Computed values

| formula | theory | spacing [Å] |
|---|---|---|
| BaO-terminated BaZrO3(001) covered by Pt3Sn(111) | r2SCAN+rVV10 | 2.73 |
| Pd(111) on ZnF2(110) (rutile structure) | r2SCAN+rVV10 | 1.92 |
| TiO2-terminated SrTiO3(001) covered by Pd(111) | r2SCAN+rVV10 | 2.25 |
| corundum-type Al2O3(0001) covered by Pt3Sn(111) | r2SCAN+rVV10 | 2.29 |
| TaN-terminated Ta2N(10−11) covered by Y(0001) | r2SCAN+rVV10 | 1.80 |
| BaF2(110) covered by Mo(110) | r2SCAN+rVV10 | 2.33 |
| Pb(111) on PdCoO2(01−11) (delafossite structure) | r2SCAN+rVV10 | 1.35 |
| LiCl(001) covered by Co(0001) | r2SCAN+rVV10 | 2.71 |
| Al(001) on CaF2(110) (fluorite structure) | r2SCAN+rVV10 | 2.34 |
| Ir(111) on V-ended V2AlC(0001) (211 MAX structure) | r2SCAN+rVV10 | 2.14 |
| rutile-type GeO2(100) covered by Pt(111) | r2SCAN+rVV10 | 2.52 |
| V(110) on PtSi(011) (MnP structure) | r2SCAN+rVV10 | 1.73 |